We ran r²SCAN on Zn3InGaO6 (space group R3m, No. 160) and found that its longitudinal e_max is 0.37 C m⁻², its maximum longitudinal piezoelectric strain coefficient is 2.1 pC/N, its maximum shear piezoelectric coefficient d is 3.3 pC/N, its abs(dh) is 0.5 pC/N, its highest longitudinal piezoelectric coefficient g is 21.0 mV m/N and its highest electromechanical coupling constant K² (thickness mode) is 0.5 %.